formula & space group & system & functional & remark & result \\
\hline
tetragonal AlMn$_{3}$V$_{2}$ & No. 123 & - & PBEsol+DMFT & - & γ 42.732 mJ/(mol K²) \\
LiAg3O2 & Ibam & - & r²SCAN & - & C$_{v}$(50 K) 45.6 J/(mol K); C$_{v}$(100 K) 74.4 J/(mol K); C$_{v}$(200 K) 112.2 J/(mol K); C$_{v}$(298 K) 129.6 J/(mol K); C$_{v}$(600 K) 144.0 J/(mol K); C$_{v}$(1000 K) 147.6 J/(mol K) \\
TiPd12Bi3 & P4/mmm & - & r²SCAN & - & E$_{hull}$ 30 meV/atom; crystal binding energy relative to isolated atoms 4.11 eV/atom; electronic DOS g(E$_{F}$) 0.73 per eV per atom; bare linear specific-heat coefficient γ$_{b}$ 27.5 mJ/(mol K²); theoretical density 12.18 g cm⁻³; DFT+SOC formation energy -0.281 eV/atom \\
monoclinic CuNi$_{3}$Ti$_{4}$ & No. 3 & - & r²SCAN & - & E$_{hull}$ 64 meV/atom; crystal binding energy relative to isolated atoms 4.85 eV/atom; electronic DOS g(E$_{F}$) 0.83 per eV per atom; bare linear specific-heat coefficient γ$_{b}$ 15.76 mJ/(mol K²); theoretical density 6.57 g cm⁻³ \\
orthorhombic Cs$_{2}$O$_{4}$W & No. 62 & - & r²SCAN & - & C$_{v}$(50 K) 75.6 J/(mol K); C$_{v}$(100 K) 102.2 J/(mol K); C$_{v}$(200 K) 128.1 J/(mol K); C$_{v}$(298 K) 142.8 J/(mol K); C$_{v}$(600 K) 162.4 J/(mol K); C$_{v}$(1000 K) 170.1 J/(mol K) \\
hexagonal AsMo & No. 187 & - & r²SCAN & - & E$_{hull}$ 38 meV/atom; crystal binding energy relative to isolated atoms 4.52 eV/atom; electronic DOS g(E$_{F}$) 0.42 per eV per atom; bare linear specific-heat coefficient γ$_{b}$ 1.96 mJ/(mol K²); theoretical density 8.79 g cm⁻³ \\
trigonal As$_{5}$Mn$_{2}$Pr$_{4}$ & No. 164 & - & r²SCAN & - & E$_{hull}$ 0.0 meV/atom; electronic DOS g(E$_{F}$) 0.27 per eV per atom; bare linear specific-heat coefficient γ$_{b}$ 6.9 mJ/(mol K²); theoretical density 6.24 g cm⁻³; net magnetisation without the 4f contribution 0.00 μB per formula unit \\
amorphous Si41H32C27 at 2.045 g/cm³ & - & - & r2SCAN+rVV10 & a learned potential made the glass; the alloy has partly unmixed & vibrational entropy (300 K) 1.25 k_B per atom; zero-point energy per atom 138 meV/atom \\
orthorhombic La$_{3}$NiPt$_{2}$Sn$_{2}$Zn & No. 38 & - & r²SCAN & - & E$_{hull}$ 21 meV/atom; crystal binding energy relative to isolated atoms 4.91 eV/atom; electronic DOS g(E$_{F}$) 0.64 per eV per atom; bare linear specific-heat coefficient γ$_{b}$ 13.50 mJ/(mol K²); theoretical density 9.52 g cm⁻³; DFT+SOC formation energy -0.914 eV/atom \\
tetragonal Al$_{8}$Fe$_{6}$IrPt & No. 139 & - & PBEsol+DMFT & - & γ 70.18 mJ/(mol K²) \\
tetragonal Co$_{6}$InNi & No. 123 & on the lattice of NiCo6Al & PBEsol+DMFT & - & γ 75.176 mJ/(mol K²) \\
hexagonal Ag$_{3}$La & No. 194 & - & r²SCAN & - & E$_{hull}$ 76 meV/atom; crystal binding energy relative to isolated atoms 3.33 eV/atom; electronic DOS g(E$_{F}$) 0.56 per eV per atom; bare linear specific-heat coefficient γ$_{b}$ 5.28 mJ/(mol K²); theoretical density 8.26 g cm⁻³ \\
LaNi8P5 & Pmmn & - & r²SCAN & - & E$_{hull}$ 33 meV/atom; crystal binding energy relative to isolated atoms 4.85 eV/atom; electronic DOS g(E$_{F}$) 0.55 per eV per atom; bare linear specific-heat coefficient γ$_{b}$ 18.1 mJ/(mol K²); theoretical density 7.19 g cm⁻³ \\
tetragonal Rh$_{5}$Sc$_{3}$Si$_{2}$ & No. 127 & - & r²SCAN & - & E$_{hull}$ 3 meV/atom; crystal binding energy relative to isolated atoms 5.93 eV/atom; electronic DOS g(E$_{F}$) 0.26 per eV per atom; bare linear specific-heat coefficient γ$_{b}$ 6.0 mJ/(mol K²); theoretical density 7.52 g cm⁻³ \\
tetragonal Ag$_{3}$Cu & No. 123 & - & PBEsol & - & lowest optical-branch frequency at the BZ center (negative for an imaginary mode) 88.96 1/cm; orientation-averaged linear thermal expansion coefficient α$_{L}$(300 K) 16.69 10⁻⁶/K; mean Gruneisen parameter ⟨γ⟩ (300 K) 2.415; constant-pressure heat capacity at 300 K 100.76 J/(mol K); entropy at 298.15 K 158.92 J/(mol K) \\
triclinic H$_{9}$NSi$_{3}$ & No. 2 & - & r2SCAN+rVV10 & - & C$_{v}$(50 K) 35 J/(mol K); C$_{v}$(100 K) 66 J/(mol K); C$_{v}$(200 K) 104 J/(mol K); C$_{v}$(298 K) 140 J/(mol K); C$_{v}$(600 K) 216 J/(mol K); C$_{v}$(1000 K) 265 J/(mol K) \\
monoclinic AgAuPd$_{3}$ & No. 12 & - & r²SCAN & - & E$_{hull}$ 14 meV/atom; crystal binding energy relative to isolated atoms 3.79 eV/atom; electronic DOS g(E$_{F}$) 0.91 per eV per atom; bare linear specific-heat coefficient γ$_{b}$ 10.75 mJ/(mol K²); theoretical density 13.07 g cm⁻³; DFT+SOC formation energy -0.074 eV/atom \\
tetragonal HfNiSi & No. 129 & - & PBEsol+DMFT & - & γ 4.002 mJ/(mol K²) \\
tetragonal Cu$_{5}$Zn$_{3}$ & No. 123 & - & r²SCAN & - & E$_{hull}$ 15 meV/atom; crystal binding energy relative to isolated atoms 3.06 eV/atom; electronic DOS g(E$_{F}$) 0.25 per eV per atom; bare linear specific-heat coefficient γ$_{b}$ 4.64 mJ/(mol K²); theoretical density 8.75 g cm⁻³ \\
orthorhombic AgAlZr$_{2}$ & No. 47 & - & r²SCAN & - & E$_{hull}$ 102 meV/atom; crystal binding energy relative to isolated atoms 4.70 eV/atom; electronic DOS g(E$_{F}$) 0.78 per eV per atom; bare linear specific-heat coefficient γ$_{b}$ 7.36 mJ/(mol K²); theoretical density 6.75 g cm⁻³ \\
CaRh2Ge2 & P4/nmm & - & r²SCAN & - & E$_{hull}$ 75 meV/atom; crystal binding energy relative to isolated atoms 4.94 eV/atom; electronic DOS g(E$_{F}$) 0.43 per eV per atom; bare linear specific-heat coefficient γ$_{b}$ 5.10 mJ/(mol K²); theoretical density 7.29 g cm⁻³ \\
monoclinic ClSeTa & No. 11 & - & r2SCAN+rVV10 & - & E$_{hull}$ 32 meV/atom; crystal binding energy relative to isolated atoms 5.31 eV/atom; electronic DOS g(E$_{F}$) 0.18 per eV per atom; bare linear specific-heat coefficient γ$_{b}$ 1.26 mJ/(mol K²); theoretical density 7.26 g cm⁻³; DFT+SOC formation energy -1.190 eV/atom \\
VPd & Pmma & -0.75% uniaxial strain along [100] & PBEsol+DMFT & - & γ 9.034 mJ/(mol K²) \\
Sr3NiScO6 & C2/c & - & r2SCAN+U & - & vibrational entropy S$_{vib}$ at T = 50 K 12 J/(mol K); vibrational entropy S$_{vib}$ at T = 100 K 55 J/(mol K); vibrational entropy S$_{vib}$ at T = 200 K 153 J/(mol K); vibrational entropy S$_{vib}$ at T = 298 K 235 J/(mol K); vibrational entropy S$_{vib}$ at T = 600 K 408 J/(mol K); vibrational entropy S$_{vib}$ at T = 1000 K 543 J/(mol K) \\
InGaF4 & C2/c & - & r²SCAN & - & C$_{v}$(50 K) 37.8 J/(mol K); C$_{v}$(100 K) 73.8 J/(mol K); C$_{v}$(200 K) 113.4 J/(mol K); C$_{v}$(298 K) 129.6 J/(mol K); C$_{v}$(600 K) 144.0 J/(mol K); C$_{v}$(1000 K) 147.6 J/(mol K) \\
orthorhombic NiO$_{3}$Y & - & - & PBEsol+DMFT & - & γ 13.420 mJ/(mol K²) \\
tetragonal MgNi$_{2}$Ta & No. 123 & - & PET-OMAD-S (machine-learned potential) & - & lowest optical-branch frequency at the BZ center (negative for an imaginary mode) 146.8 1/cm; orientation-averaged linear thermal expansion coefficient α$_{L}$(300 K) 8.997 10⁻⁶/K; mean Gruneisen parameter ⟨γ⟩ (300 K) 1.039; constant-pressure heat capacity at 300 K 95.04 J/(mol K); entropy at 298.15 K 134.12 J/(mol K) \\
SrAl7 & Fm-3m & - & r²SCAN & - & E$_{hull}$ 321 meV/atom; crystal binding energy relative to isolated atoms 3.21 eV/atom; electronic DOS g(E$_{F}$) 0.29 per eV per atom; bare linear specific-heat coefficient γ$_{b}$ 5.52 mJ/(mol K²); theoretical density 3.01 g cm⁻³ \\
trigonal Mo$_{2}$Ta$_{3}$W$_{4}$ & No. 164 & (0001) surface plane, 16.5 Å film & PBEsol+DMFT & - & γ 15.651 mJ/(mol K²) \\
monoclinic Gd$_{3}$I$_{3}$Mn & No. 11 & - & r2SCAN+rVV10 & - & E$_{hull}$ 0.0 meV/atom; crystal binding energy relative to isolated atoms 3.98 eV/atom; electronic DOS g(E$_{F}$) 0.29 per eV per atom; bare linear specific-heat coefficient γ$_{b}$ 4.83 mJ/(mol K²); theoretical density 6.61 g cm⁻³; DFT+SOC formation energy -1.017 eV/atom \\
orthorhombic AlB$_{4}$P$_{4}$Sb & No. 44 & - & r²SCAN & - & lowest optical-branch frequency at the BZ center (negative for an imaginary mode) 113.0 1/cm; orientation-averaged linear thermal expansion coefficient α$_{L}$(300 K) 2.959 10⁻⁶/K; mean Gruneisen parameter ⟨γ⟩ (300 K) 0.595; constant-pressure heat capacity at 300 K 171.7 J/(mol K); entropy at 298.15 K 151.2 J/(mol K) \\
monoclinic BaBi$_{2}$O$_{4}$ & No. 12 & - & r2SCAN+rVV10 & - & vibrational entropy S$_{vib}$ at T = 50 K 31.5 J/(mol K); vibrational entropy S$_{vib}$ at T = 100 K 79.1 J/(mol K); vibrational entropy S$_{vib}$ at T = 200 K 154.7 J/(mol K); vibrational entropy S$_{vib}$ at T = 298 K 210.7 J/(mol K); vibrational entropy S$_{vib}$ at T = 600 K 322.0 J/(mol K); vibrational entropy S$_{vib}$ at T = 1000 K 408.8 J/(mol K) \\